Simulation summary

Q: What does r2SCAN, against HSE06's band edges give for the point defect N$_{\mathrm{O}}$ in trigonal Cs$_4$Rb$_2$MgV$_2$PoO$_8$ in No. 164?
A: The depth of the impurity acceptor level above the top of the valence band is 0.35 eV and the energy separation between the deepest defect level and the nearest band edge is 0.35 eV.